First-principles data

G0W0 from r2SCAN gives Cu1 Na4 O3 (Cc, no. 9) (start: r²SCAN) a r2SCAN+G0W0 band gap of 2.96 eV, a minimum spin-conserving direct band gap (r2SCAN+G0W0) of 2.99 eV, a CBM spin splitting (G0W0, r²SCAN starting point) of 0.18 eV and a VBM spin splitting from G0W0 with an r2SCAN starting point of 0.13 eV.